Simulation summary

| Formula | Space group | Theory | Result |
|---|---|---|---|
| Mg₃Cd₃Se₅Te | Cm | PBEsol | unit cell volume (24 atoms) 677.3 Å³ |
| GaNi₆Si | P4/mmm | revTPSS | volume of the conventional unit cell (8 atoms) 84.86 Å³ |
| VTa₅Si₄ | P4/m | PBEsol | unit cell volume 150.8 Å³; number of atoms in the cell 10 |
| FeLaSi₃ | I4mm | PET-OMat-S (machine-learned potential) | unit cell volume 171.1 Å³; number of atoms in the cell 10; volume per atom 17.11 Å³ |